Simulation summary

* YRh4Si4 (I4/mmm): r2SCAN meta-GGA total magnetic moment 0.00 μB/formula unit
* CdSnGeO5 (C2/c): HSE06 hybrid DFT net moment 0.00 μB per formula unit
* V2FeCoIr2Al2 (P-4m2): r2SCAN meta-GGA net moment 0.41 μB per formula unit
* MgHf3N (Cmcm): r2SCAN meta-GGA net moment 0.00 μB/formula unit
* CsBi2GaO5 (C2/m): r2SCAN meta-GGA net moment 0.00 μB per formula unit
* delta-TiH2 (Fm-3m): r2SCAN meta-GGA net moment 0.22 μB/formula unit
* TiTe5 (Cmcm): r2SCAN+D4 magnetic moment per formula unit 0.00 μB
* alpha-NiMoO4: r2SCAN meta-GGA total magnetic moment 2.00 μB/formula unit